SnGa₃Pd₄ in P2₁, #4 by PBEsol → volume of the unit cell (16 atoms) 247.4 Å³
Al₂Pd₅Y in I4/mmm, #139 by PBEsol → volume of the unit cell (Z = 2) 246.4 Å³
Gd2Ni8AlGe in Immm by PBEsol → volume of the unit cell 328.2 Å³, number of formula units Z 2
BeCO₃ in P4₁22, #91 by r2SCAN+rVV10 → volume of the unit cell (Z = 4) 200.4 Å³
Pd₂Sc₃Mg in P4/mmm, #123 by MS1 → volume of the unit cell 117.8 Å³, number of atoms in the cell 6
PbSi₃C₂Ge₂ in P3m1, #156 by PET-MAD-S 1.6 (machine-learned potential) → volume of the unit cell (Z = 1) 130.3 Å³, volume per atom 16.29 Å³
Ni₂CrHg₅O₈ in P4/mmm, #123 by r2SCAN → volume of the unit cell (16 atoms) 209.8 Å³, volume per atom 13.11 Å³
Ga₅AlN₆ in P31m, #157 by SevenNet-l3i5 (machine-learned potential) → volume of the unit cell 138.5 Å³, number of atoms in the cell 12, volume per atom 11.54 Å³
HfVSi in Pnma by r2SCAN → volume of the unit cell (Z = 4) 190.0 Å³, volume per atom 15.83 Å³
D022 Mn3Ga in I4/mmm by PBEsol → volume of the unit cell (8 atoms) 96.62 Å³, volume per atom 12.08 Å³
ZnLiCsTe₂ in I-4m2, #119 by HSEsol → volume of the unit cell (Z = 2) 303.6 Å³, volume per atom 30.36 Å³
CrMoTa₆ in I4/mmm, #139 by r2SCAN → volume of the unit cell (Z = 2) 271.8 Å³, volume per atom 16.99 Å³
Zr₆SiGeO₁₆ in C2, #5 by rigid-ion Morse (force field) → volume of the unit cell 535.9 Å³, number of formula units Z 2
Mo₂ZrHfGe₂ in I4mm, #107 by HSE06 → volume of the unit cell 208.9 Å³, number of formula units Z 2
K3Au7 in Cmmm by r2SCAN → volume of the unit cell (Z = 2) 532.8 Å³
SnIrZrLi in P6₃mc, #186 by r2SCAN → volume of the unit cell 144.4 Å³, number of atoms in the cell 8
BaAl2HfO6 in I-42m by r2SCAN → volume of the unit cell (20 atoms) 213.5 Å³
MnCo in P-6m2, #187 by SevenNet-l3i5 (machine-learned potential) → volume of the unit cell (2 atoms) 20.68 Å³
Ta4Co8Ga3Al in I4/mmm by r2SCAN → volume of the unit cell (32 atoms) 413.8 Å³
SrCu3Sn4O12 in Im-3 by vdW-DF2 → volume of the unit cell (Z = 2) 501.8 Å³
Pr2Zn17 in P63/mmc by r2SCAN → volume of the unit cell 608.0 Å³, number of atoms in the cell 38
HfO₂ in P4₂/nmc, #137 by r2SCAN+rVV10 → volume of the unit cell (Z = 2) 65.91 Å³, volume per atom 10.99 Å³
Co4ZnGa3 in P4/mmm by PBEsol → volume of the unit cell 91.18 Å³, number of atoms in the cell 8
Ni₂La₂GeSi in P-6m2, #187 by PBEsol+U → volume of the unit cell 121.3 Å³, number of formula units Z 1